{"compound": "Ga4NSb3", "space_group": "P3m1", "method": "r2SCAN meta-GGA", "volume of the conventional unit cell (Z = 1) [Å³]": 195.7, "volume per atom [Å³]": 24.46}
{"compound": "Ba3V2O7", "space_group": "I4/mmm", "method": "SevenNet-0 (machine-learned potential)", "unit-cell volume [Å³]": 352.7, "number of formula units Z": 2}
{"compound": "Sc2NbO5", "space_group": "Cmc2_1", "method": "DFT (PBE)", "volume of the conventional unit cell [Å³]": 428.9, "number of formula units Z": 4, "volume per atom [Å³]": 13.40}
{"compound": "rock-salt lanthanum monoantimonide", "method": "vdW-DF3-opt2", "unit cell volume (8 atoms) [Å³]": 274.1}
{"compound": "RbO3Br", "space_group": "R3m", "method": "SevenNet-l3i5 (machine-learned potential)", "unit cell volume (hexagonal axes, 15 atoms) [Å³]": 297.5}
{"compound": "Hf12Re3Ir49", "space_group": "Fm-3m", "method": "r2SCAN meta-GGA", "volume of the conventional unit cell [Å³]": 3855, "number of atoms in the cell": 256, "volume per atom [Å³]": 15.06}
{"compound": "Zr2PdAl2", "space_group": "P4/mbm", "method": "EAM (force field)", "unit cell volume (Z = 2) [Å³]": 194.3, "volume per atom [Å³]": 19.43}
{"compound": "Ru4NiCu3Al8", "space_group": "Amm2", "method": "optPBE-vdW", "volume of the conventional unit cell [Å³]": 429.7, "number of atoms in the cell": 32}
{"compound": "MgAg2Al", "space_group": "Fm-3m", "method": "PET-MAD-S 1.6 (machine-learned potential)", "volume of the conventional unit cell (16 atoms) [Å³]": 270.5}
{"compound": "W3Ta", "space_group": "Pmm2", "method": "HSE06 hybrid DFT", "unit-cell volume [Å³]": 132.5, "number of formula units Z": 2, "volume per atom [Å³]": 16.56}
{"compound": "LiAu2", "space_group": "P-3m1", "method": "r2SCAN meta-GGA", "unit cell volume [Å³]": 48.44, "number of atoms in the cell": 3}
{"compound": "Pb7Sn2", "space_group": "P-31m", "method": "LAK", "unit cell volume (Z = 1) [Å³]": 305.6}
{"compound": "Cu2TiSTe2", "space_group": "C2/m", "method": "PET-OMat-S (machine-learned potential)", "unit-cell volume [Å³]": 531.6, "number of formula units Z": 4}
{"compound": "In2ScAlN4", "space_group": "P3m1", "method": "PET-MAD-S 1.6 (machine-learned potential)", "unit cell volume [Å³]": 111.8, "number of atoms in the cell": 8}
{"compound": "fcc Fe", "space_group": "Fm-3m", "method": "DFT (PBE)", "remark": "not the ground state", "unit-cell volume (4 atoms) [Å³]": 42.13, "volume per atom [Å³]": 10.53}
{"compound": "Rh4Pt3Sn", "space_group": "C2/m", "method": "r2SCAN meta-GGA", "volume of the conventional unit cell (16 atoms) [Å³]": 240.0}